DFT results

Task: estimate the PET-OMat-S (machine-learned potential) result for Ti2Fe2Rh2InAl (space group P-4m2).
Answer: bulk elastic modulus 177 GPa

Q: What does r²SCAN give for Zn₂AuPd₆ (space group P4₂/mnm)?
A: The bulk elastic modulus is 168 GPa.

Q: What does r2SCAN+rVV10 give for AlAgTeSe (space group I2₁2₁2₁)?
A: The heat of formation is -0.54 eV per atom.

Q: What does HSE06 give for Ti₂ZnCdLa₂O₉ (space group P2₁/c)?
A: The volume per atom is 11.9 Å³ per atom.

Task: estimate the PBEsol result for Si₇C (space group I-42m) (at 2.5 GPa).
Answer: lowest optical phonon frequency at Γ (imaginary shown as negative) 150.4 cm^-1, directionally averaged lattice thermal conductivity κ_L at 300 K 73.98 W/(m K), phonon thermal conductivity perpendicular to the c-axis at 300 K 77.99 W/(m K), phonon thermal conductivity along the c-axis at 300 K 65.97 W/(m K) and mean κ_lat of the monoisotopic crystal at T = 300 K 77.30 W/(m K)

Q: What does HSE06 give for SnScLiF₆ (space group P312)?
A: The calculated VBM–CBM gap is 5.68 eV.

Q: What does r2SCAN+rVV10 give for a (210)-oriented surface of Zn₃CdTe₄ (space group P-43m) (outermost layer half a layer of Zn, subsurface Te)?
A: The calculated forbidden gap width at the crystal surface is 1.10 eV.

Task: estimate the r²SCAN result for Ti₂HfC₂ (space group R-3m).
Answer: ρλ along the worst axis 21.1 ×10⁻¹⁶ Ω m²

Task: estimate the r²SCAN result for GdBaO (space group P4/mmm).
Answer: heat of formation -2.01 eV per atom

Task: estimate the WC result for a (110) film of BaSrIn (about 14 Å thick, with La for the outermost Ba).
Answer: electronic DOS in a window of about ±0.2 eV centered on the Fermi energy 1.088 states/eV per atom

Task: estimate the r²SCAN result for CaMg11Ag (space group C2/m).
Answer: EFG V_zz (Ca) 0.34 ×10²¹ V/m², EFG asymmetry parameter η at the Ca site 0.77, Ca quadrupolar coupling magnitude 0.332 MHz, highest-frequency Ca NQR line 0.067 MHz, EFG V_zz (Ag) -0.81 ×10²¹ V/m² and EFG asymmetry parameter η at the Ag site 0.53

Q: What does PET-OMat-S (machine-learned potential) give for ZrCu₂P₂ (space group P-3m1) (+4.5% uniaxial strain along [0001], other dimensions held)?
A: The lowest optical phonon frequency at Γ (imaginary shown as negative) is 98.89 cm^-1.

Q: What does r²SCAN give for GaIn₅Ca₂ (space group I4/mmm)?
A: The bare intraband plasma frequency ħω_p is 7.22 eV, the lowest bare plasma energy over all polarisations is 7.16 eV, the lowest bulk plasmon energy is 11.73 eV, the Q_LSP (−ε′/ε″) at 633 nm is 1.8, the solar absorptance at zero transmittance is 17 % and the VLT (10 nm film) is 22 %.

Task: estimate the r²SCAN result for o-zirconium ruthenium phosphide.
Answer: mean force-constant self-term for Zr 172 N/m, mean force-constant self-term for Ru 189 N/m and mean force-constant self-term for P 189 N/m

Q: What does r²SCAN give for Ir₂Sc₃ (space group P-3m1)?
A: The imaginary part of the interband dielectric function at 3 eV is 11 and the imaginary part of the interband dielectric function at 5 eV is 12.

Q: What does r2SCAN with HSE06's shift give for amorphous indium tin oxide (Sn/(In+Sn) = 0.13) (remark: a learned potential made the glass)?
A: The refractive index at 633 nm is 2.153.